DFT results

[HSE12s] CoNi2Cu3Al6 [#65], Fe-on-Ni substitution, 1 in 4: D(E) averaged from about 0.4 eV below to about 0.4 eV above E_F = 0.199 states/eV per atom, degree of spin polarisation around E_F = -23.64 %
[r2SCAN+rVV10] K4SI2 [I4/mmm]: E(VB) − E(VB−1) = 0.00 eV
[r2SCAN with HSE06 band edges] Mg5(BO3)3F [#62], O-site vacancy, site 8d at 0.01 0.14 0.81 (remark: further charges may be stable): E_ZPL (electron capture, initial charge +1) = 3.77 eV, lattice relaxation energy for electron capture by the +1 charge state = 2.53 eV, mean phonon energy of the q → q − 1 electron-capture transition with q = +1 = 56 meV, HR factor S, lower limit (e⁻ capture, charge state +1) = 44.9, classical barrier height E_b for radiationless electron capture at defect charge +1 = 0.15 eV, peak photon energy emitted if electron capture by the +1 charge state is radiative = 1.24 eV
[DFT (r2SCAN)] Zr4PdCd [#123], (102) facet: surface energy per unit area = 1.72 J m⁻²
[PET-OMAD-S (machine-learned potential)] LaY3Sb2Se2 [Pm], -0.5% biaxial strain in the (100) plane: lowest zone-center optical phonon frequency (negative if imaginary) = 54.34 cm⁻¹
[r2SCAN+rVV10] Zn0.5Mg0.5Se [#186], configurationally random alloy: average volume per atom = 24.2 Å^3/atom
[hybrid DFT (HSE06)] olivine-type Mg2SnS4: calculated bandgap energy = 3.24 eV [experiment: band gap 2.05 eV (orthorhombic, approximate)]
[DFT (r2SCAN)] MgHf2Co2Ir2Al [#115]: electric field gradient V_zz at Mg = -0.09 ×10²¹ V/m², Mg-site field-gradient asymmetry parameter = 0.69, modulus of the magnesium nuclear quadrupole coupling e²Qq/h = 0.431 MHz, highest pure quadrupole resonance frequency of magnesium = 0.120 MHz, electric field gradient V_zz at Co = 0.38 ×10²¹ V/m²
[DFT (r2SCAN)] YNb2Ni9 [#166]: magnetic moment per atom = 0.21 μB per atom
[DFT (r2SCAN)] MoCoB [#62], (101) facet, no spin: electron work function = 4.82 eV
[DFT (r2SCAN)] Cd2GaSbO6 [#146]: E(VB) − E(VB−1) = 0.00 eV
[DFT (r2SCAN)] BaLu2O4 [#227]: average volume per atom = 16.7 Å^3/atom
[r2SCAN with hybrid band edges] interface between a-Ga0.7Zr0.3O1.65 and silicon (remark: a learned potential made the glass; this method failed its lab check): conduction band offset (Ga0.7Zr0.3O1.65 relative to Si) = 0.064 eV, valence band offset (Si relative to Ga0.7Zr0.3O1.65) = 4.121 eV
[DFT (r2SCAN)] Fe6Ni5Ir [#65]: ΔH_f = -0.10 eV/atom
[vdW-DF-cx] MgScAu2Si2 [#187]: lowest zone-center optical phonon frequency (negative if imaginary) = 76.41 cm⁻¹
[DFT (r2SCAN)] Pd8AuIn2 [#12]: volume-normalized absorption cross section of a small nanosphere in water (400–700 nm) = 20 μm²/μm³, volume-normalized absorption cross section of a small nanosphere in water (700–1350 nm) = 4.8 μm²/μm³
[DFT (r2SCAN)] Nb5S4 [#87]: C11 = 204 GPa, C12 = 137 GPa, C13 = 85.3 GPa, C33 = 260 GPa, C44 = 88.1 GPa, C66 = 80.1 GPa
[DFT-PBEsol] SrHOI [#186], -1% biaxial strain in the (0001) plane: static dielectric constant κ = 7.5
[r2SCAN+rVV10] Tl2US2Br4 [#12]: calculated minimum direct energy gap = 1.29 eV, calculated band gap with SOC = 1.00 eV
[r2SCAN+rVV10] Rb2LiPa2Se6 [C2/m]: electron effective mass m_e* along the b direction = 4.0 m_0, electron effective mass along [100] = 6.8 m_0
[DD-RSH-CAM] Ag3NbSe2S2 [#35], Nb-site vacancy: (1+/0) defect level above the top of the valence band = 0.93 eV, (1+/0) defect level below the bottom of the conduction band = 2.05 eV, (0/1-) defect level above the top of the valence band = 1.47 eV, (0/1-) defect level below the bottom of the conduction band = 1.50 eV
[DFT-PBEsol] HfTiV2N4 [R3m], (11-20) surface, 4.5 Å film: D(E) averaged from about 0.2 eV below to about 0.2 eV above E_F = 0.661 states/eV per atom
[r2SCAN+U] CeHfV2O6 [#1]: electron effective mass along a direction 6° from [1−10] = 6.2 m_0, electron effective mass along a direction 6° from [110] = 18 m_0
[DFT (r2SCAN)] Ti6N [#162]: electric field gradient V_zz at Ti = -4.48 ×10²¹ V/m², Ti-site field-gradient asymmetry parameter = 0.27, modulus of the titanium nuclear quadrupole coupling e²Qq/h = 26.8 MHz, highest pure quadrupole resonance frequency of titanium = 5.69 MHz, electric field gradient V_zz at N = -0.36 ×10²¹ V/m², N-site field-gradient asymmetry parameter = 0.00
[DFT (r2SCAN)] CoNi3Sn4 [#164]: mass density = 8.69 g cm⁻³, E_hull (compound itself excluded from the hull) = 45 meV atom⁻¹, E_coh = 4.04 eV/atom, density of states at the Fermi level = 0.52 per eV per atom
[DFT (r2SCAN)] ZrNbNiP [#11]: volume-normalized absorption cross section of a small nanosphere in water (400–700 nm) = 12 μm²/μm³, volume-normalized absorption cross section of a small nanosphere in water (700–1350 nm) = 5.2 μm²/μm³
[r2SCAN+rVV10] scheelite-type bismuth(III) arsenate, (114) facet: surface energy per unit area = 0.85 J m⁻²
[DFT (r2SCAN)] NdPtGe2 [#71]: R(450 nm) = 48 %, R(550 nm) = 48 %, R(633 nm) = 49 %, R(650 nm) = 49 %
[DFT (r2SCAN)] MnInSi [#62]: average volume per atom = 17.7 Å^3/atom
[r2SCAN+rVV10] C6H14MgN8O14 [P-1]: minimum oxygen–hydrogen bond distance d_min = 0.96 Å, minimum carbon–hydrogen bond distance d_min = 1.08 Å, minimum oxygen–nitrogen bond distance d_min = 1.23 Å, minimum carbon–nitrogen bond distance d_min = 1.33 Å, shortest C–C bond length = 1.39 Å, minimum magnesium–oxygen bond distance d_min = 2.04 Å
[DFT (r2SCAN)] InAl3Sb4 [#25]: lowest zone-center optical phonon frequency (negative if imaginary) = 48.74 cm⁻¹, average lattice thermal conductivity at 300 K = 20.40 W/(m K), mean κ_lat of the monoisotopic crystal at T = 300 K = 20.69 W/(m K)
[r2SCAN+rVV10] lithium yttrium borohydride (LiY(BH4)4) [#111]: mass density = 1.24 g cm⁻³